Simulation summary

Pb2Zn2S3Se [R-3m] / GGA-PBEsol (remark: without LO-TO splitting) / top optical phonon: 259 cm⁻¹
bixbyite In2O3 [Ia-3], interstitial In / the study of a defect (r2SCAN, against HSE06's band edges) / defect's formation energy in mid-gap, under the growth that favours it: -0.09 eV / interstitial's formation energy in mid-gap, from its element: -0.12 eV
CoRhBi2 [Pmm2] / r2SCAN+rVV10 / calculated band gap: 0.00 eV
Ca2Ga2Se5 [P-3m1], in the unit cell of Ca2Al2Se5 / M06-SX / calculated smallest direct gap: 1.206 eV
Y3CuSn3 [C2/m] / r²SCAN / mean Bader basin volume (Y): 17.8 Å³ / mean Bader basin volume (Cu): 19.0 Å³ / mean Bader basin volume (Sn): 33.9 Å³
Na2AgPS4 [I-42m] / r²SCAN / density: 3.14 g/cm³ / energy above competing phases: 30 meV/atom / cohesive energy: 3.29 eV/atom
ZnCrSi4O10 [P4/ncc] / r2SCAN+U / calculated band gap: 3.34 eV
Chevrel-type CdMo6S8 / r²SCAN / shear modulus: 21.2 GPa / Young's modulus: 57.7 GPa / Poisson ratio: 0.36 / density: 5.65 g/cm³ / hydrostatic bulk modulus: 64.0 GPa / universal anisotropy index: 6.4
Ca2SnS4 [Pbam] / r²SCAN / electron density of states mass: 0.37 m_e / effective density of conduction states at 300 K: 5.6e+18 per cm³ / distance to the next conduction band: 1.48 eV / hole mass: 1.4 m_e / hole density of states mass: 3.0 m_e / effective density of valence states at 300 K: 1.3e+20 per cm³
Fd-3m LaMg2(110) on F-43m AlSb(110) / r2SCAN+rVV10 / shortest distance across: 2.71 Å / interface dipole: -1.23 eV
Sr4SeS3 [P4/mmm] / r2SCAN+rVV10 / distance to the next valence band: 0.00 eV
Zr5In3S [P63/mcm] / r²SCAN / mean interband ε2 from 800 to 2500 nm: 30
CaI2/GeH heterobilayer / r2SCAN+rVV10 with HSE06 band edges / electron barrier from the lower sheet into the upper: 0.743 eV
Mg3Pd2Al7 [R-3m] / r²SCAN / plasma frequency: 4.97 eV / rms Fermi velocity: 6.56 ×10⁵ m/s / resistivity times mean free path: 14.0 ×10⁻¹⁶ Ω m² / lowest plasma frequency: 3.54 eV / highest plasma frequency: 5.55 eV / resistivity times mean free path along best axis: 11.5 ×10⁻¹⁶ Ω m²
TaVTe4 [P2/m] / r2SCAN+rVV10 / elastic constant (C11): 80.6 GPa / elastic constant (C12): 14.8 GPa / elastic constant (C13): 10.7 GPa / elastic constant (C22): 94.3 GPa / elastic constant (C23): 11.6 GPa / elastic constant (C33): 39.2 GPa
cesium thiocyanate [Pnma] / r2SCAN+rVV10 / energy of formation: -0.58 eV per atom [observed: formation enthalpy -50 kcal/mol (298 K, thiocyanate)]
VCrCo2 [P4/mmm] / r²SCAN / quadrupole coupling size (Cr): 3.42 MHz / highest NQR line (Cr): 1.71 MHz / field gradient Vzz (Co): -1.74 ×10²¹ V/m² / field gradient's asymmetry (Co): 0.51 / quadrupole coupling size (Co): 17.7 MHz / highest NQR line (Co): 3.68 MHz
BaP3 [C2/m], Se-on-P substitution (Se_{P}), 8j position, fractional coordinates 0.08, 0.27, 0.71, at the defect's most favourable allowed chemical potentials / r2SCAN+rVV10 with HSE06 band edges / formation energy with Fermi level in mid gap: 1.45 eV
LaRhF6 [Fm-3m] / r²SCAN / electron density of states mass: 7.7 m_e / effective density of conduction states at 300 K: 5.3e+20 per cm³ / distance to the next conduction band: 0.00 eV / hole mass: 8.6 m_e / hole density of states mass: 29 m_e / effective density of valence states at 300 K: 3.9e+21 per cm³
Sr3Y2O6 [I4/mmm], positive charge carriers (holes) / r2SCAN + SOC / highest power factor over relaxation time (300 K): 7.1 ×10¹⁰ W/(m K² s) / highest power factor over relaxation time (600 K): 25 ×10¹⁰ W/(m K² s) / highest power factor over relaxation time (900 K): 42 ×10¹⁰ W/(m K² s)
Pm-3m RuAl(110) on R-3m CuInO2(01-12) / r2SCAN+rVV10 with HSE06 band edges (remark: this method failed a lab check: a barrier's change between two metals on one substrate) / electron barrier: 0.15 eV / hole barrier: 1.54 eV
Ba8PbGeP2 [P4/mmm], superlattice, 2/2 stacking / r²SCAN / volume: 42.0 Å³ per atom
Ru2IrNi2Al5 [P4mm] / GGA-PBEsol / resistivity at 300 K: 12.7 μΩ cm
ScPd8 [I4/mmm] / r²SCAN / width of hyperbolic range: 0.00 eV / mean interband ε2 from 800 to 2500 nm: 42
Tb3ReO7 [Amm2] / r²SCAN / field gradient Vzz (Re): -18.0 ×10²¹ V/m² / field gradient's asymmetry (Re): 0.28 / quadrupole coupling size (Re): 843 MHz / highest NQR line (Re): 249 MHz
Co3Ni [P63/mmc] / r²SCAN / energy of formation: -0.02 eV per atom
Sc4PdPt2Zn [R-3m] / PBEsol + SOC / resistivity rise at 300 K: 0.35 % per K / resistivity at 77 K: 8.9 μΩ cm / resistivity of 8nm wire along best of three axes at 300 K: 55 μΩ cm / current weighted mean free path at 300 K: 3.7 nm / Drude lifetime at 300 K: 7.6 fs / electronic thermal conductivity by Wiedemann Franz at 300 K: 18 W/(m K)
hafnium triselenide [P21/m], conduction electrons / r2SCAN + SOC (remark: The undoped crystal's own electrons and holes change the coefficient by 10 μV/K or more up to 10¹⁹ per cm³ at 600 K and up to 10²⁰ at 900 K, and the second set's often at heavier doping and lower temperature too. Those values hang on the gap, and on giving electrons and holes the same relaxation time. r2SCAN usually makes a gap too narrow. HSE06 gives these bands a gap of 0.79 eV) / highest power factor over relaxation time (with a coefficient of at least 100 microvolt per K, 600 K): 67 ×10¹⁰ W/(m K² s)
Mn13Cr3O32 [C2/m] / r2SCAN+U / effective density of valence states at 300 K: 2.1e+20 per cm³ / distance to the next valence band of its spin: 0.03 eV / distance to the valence top of the other spin: 0.76 eV
Pbcn W2C(010) on Pm-3m ScAl3(110) / r2SCAN+rVV10 / work of separation: 3.84 J/m² / shortest distance across: 1.93 Å / contact potential: 1.10 eV
Y2HfAlN [P4/mmm] / r²SCAN / permittivity at 633 nm (ε1): 5.5 / permittivity at 633 nm (ε2): 25
MgS2C2O6F6 [R-3] / SevenNet-l3i5+D3(BJ) (machine-learned potential) / volume: 13.3 Å³ per atom